## trigonal Zn2FePuH8 (P-3m1)
r²SCAN results
cell volume V: 98.16 Å³
number of formula units Z: 1
volume per atom: 8.180 Å³

## orthorhombic TaSi2C3 (Imm2)
rev-vdW-DF2 results
volume of the unit cell (12 atoms): 138.9 Å³

## monoclinic Sc2OSe2 (C2/m)
HSE results
cell volume: 405.8 Å³
number of atoms in the cell: 20

## orthorhombic WNb2TaO8 (Imm2)
r2SCAN+D3(BJ) results
unit cell volume: 287.6 Å³
number of atoms in the cell: 24
volume per atom: 11.98 Å³

## wurtzite MgTe (P63mc)
HSE06+D3 results
unit cell volume: 128.5 Å³
number of atoms in the cell: 4

## Ca3CrO4 (Pmmm)
HSE results
cell volume (8 atoms): 105.4 Å³

## LaTiRuO6 (P42/m)
r²SCAN results
conventional cell volume: 230.2 Å³
number of atoms in the cell: 18

## ZrTi2C3 (Immm)
GGA-PBE results
cell volume (12 atoms): 134.1 Å³

## cubic AlIrHfMg (F-43m)
mBEEF results
volume of the conventional unit cell: 254.4 Å³
number of formula units Z: 4

## orthorhombic GeO (P212121)
r2SCAN+rVV10 results
cell volume: 237.6 Å³
number of atoms in the cell: 16

## tetragonal Au8Y (I4/mmm)
r²SCAN results
unit-cell volume (18 atoms): 334.1 Å³

## PbSnS2 (R-3m)
GGA-PBE results
unit-cell volume (hexagonal axes, 12 atoms): 311.2 Å³

## trigonal ZnLiCsF6 (P312)
PET-MAD-S 1.6 (machine-learned potential) results
volume of the unit cell: 149.2 Å³
number of formula units Z: 1

## defect chalcopyrite Ga2ZnS4
r2SCANh results
unit-cell volume: 292.9 Å³
number of formula units Z: 2

## matlockite-type SrFCl
GGA-PBEsol results
cell volume: 115.8 Å³
number of atoms in the cell: 6

## orthorhombic Li3SbTe4 (Cmmm)
PET-MAD-S 1.6 (machine-learned potential) results
unit cell volume: 409.0 Å³
number of atoms in the cell: 16

## orthorhombic InB3N3As (Pmm2)
DFT-LDA results
volume of the conventional unit cell (8 atoms): 144.6 Å³
volume per atom: 18.08 Å³

## rhombohedral RePbF6 (R-3m)
GGA-PBEsol results
unit cell volume (hexagonal axes, Z = 3): 331.0 Å³
volume per atom: 13.79 Å³

## hexagonal W3TiCsSi8N16 (P-6m2)
r²SCAN results
cell volume V (Z = 1): 373.5 Å³

## trigonal CdPb2Br6 (P-31m)
DFT-LDA results
conventional cell volume: 269.7 Å³
number of atoms in the cell: 9

## monoclinic Ru2Y2Si2C (C2/m)
r²SCAN results
unit cell volume (Z = 2): 234.9 Å³

## tetragonal WTaSi2As2 (P4mm)
r²SCAN results
volume of the conventional unit cell (6 atoms): 94.27 Å³

## monoclinic C6H5FN2O2 (P21/c)
r2SCAN+rVV10 results
cell volume: 588.2 Å³
number of formula units Z: 4

## monoclinic CrBi2CuO6 (C2/m)
SOGGA results
remark: doubtful
volume of the unit cell (20 atoms): 236.2 Å³